formula; symmetry; case; method; change of the cell's net moment with one Cl atom added [μB]
Ba₂LaO₃; Immm, #71; chlorine interstitial (Clᵢ); DFT (r2SCAN); 0.00